Simulation summary

Task: estimate the r²SCAN+rVV10 result for hexagonal Be(0001) grown on hexagonal HfB2(10-11).
Answer: work of separation 3.08 J/m², shortest distance across 1.95 Å and contact potential 1.09 eV

Q: What does r²SCAN+rVV10 give for cubic YSe(100) grown on hexagonal Y5Si3(10-10)?
A: The work of separation is 1.64 J/m², the shortest distance across is 2.81 Å and the contact potential is -0.39 eV.

Task: estimate the r²SCAN+rVV10 result for trigonal HfTe2(0001) grown on tetragonal Bi2OS2(001) (remark: this method failed a lab check: work of separation).
Answer: work of separation 0.31 J/m²

Task: estimate the r²SCAN+rVV10 result for orthorhombic SrV2O6(001) grown on orthorhombic BaTiO3(010).
Answer: work of separation 0.76 J/m², shortest distance across 2.02 Å and interface dipole 0.41 eV

Task: estimate the r²SCAN+rVV10 result for tetragonal TaRu(101) grown on orthorhombic WP2(010).
Answer: work of separation 2.96 J/m², shortest distance across 2.28 Å and contact potential -0.32 eV

Task: estimate the r²SCAN+rVV10 result for P4/nmm SnO(001) on Pnma LaBO3(100).
Answer: work of separation 0.344 J/m², shortest distance across 2.85 Å and interface dipole 0.410 eV

Q: What does r²SCAN+rVV10 give for cubic Cr(100) grown on tetragonal Ta2B(001)?
A: The work of separation is 4.35 J/m², the shortest distance across is 2.51 Å and the contact potential is -1.23 eV.

Q: What does r²SCAN+rVV10 give for tetragonal ZrO2(001) grown on tetragonal Ba2SnO4(001)?
A: The work of separation is 1.09 J/m², the shortest distance across is 1.90 Å and the interface dipole is 2.53 eV.